monoclinic Pb2Ge(SeO3)4 (P21/c) was studied in r²SCAN, where its number of electrons in occupied 4p states per Ge atom equals 1.0, its Ge 4p-band center vs. VBM (occupied states) equals -5.85 eV, its number of electrons in occupied 4p states per Se atom equals 2.1, its Se 4p-band center vs. VBM (occupied states) equals -4.95 eV, its number of electrons in occupied 2p states per O atom equals 4.9 and its O 2p-band center vs. VBM (occupied states) equals -2.92 eV.
orthorhombic BaInAs (Pnma) was studied in r2SCAN+rVV10, where its number of electrons in occupied 5p states per Ba atom equals 6.0, its occupied Ba 5p band centre relative to EF equals -14.16 eV, its number of electrons in occupied 5s states per In atom equals 1.2, its occupied In 5s band centre relative to EF equals -6.33 eV, its number of electrons in occupied 5p states per In atom equals 2.1 and its number of electrons in occupied 4s states per As atom equals 1.7.